## tetragonal Cs2SiCl4Br2 (I4/mmm, No. 139)
r2SCAN meta-GGA results
unit cell volume (Z = 2): 571.1 Å³
volume per atom: 31.73 Å³

## zinc-blende aluminium arsenide (F-43m, No. 216)
AFQMC results
unit cell volume: 183.2 Å³
number of formula units Z: 4

## monoclinic Na2LaBiTe2S2 (P2/m, No. 10)
PET-OMat-S (machine-learned potential) results
unit cell volume (Z = 1): 243.3 Å³

## CrB-type CaSi (Cmcm)
DFT (PBEsol) results
unit cell volume (8 atoms): 184.1 Å³

## orthorhombic BaLuAuS2Te (Cmcm, No. 63)
r2SCAN meta-GGA results
unit cell volume (24 atoms): 664.5 Å³

## triclinic MgVO3 (P-1, No. 2)
r2SCAN+U results
unit cell volume: 100.0 Å³
number of atoms in the cell: 10

## tetragonal TlSrHfTaO6 (P4/nmm, No. 129)
r2SCAN meta-GGA results
unit cell volume (20 atoms): 270.8 Å³

## RbCsPdC2 (P3m1)
r2SCAN meta-GGA results
unit cell volume (5 atoms): 140.8 Å³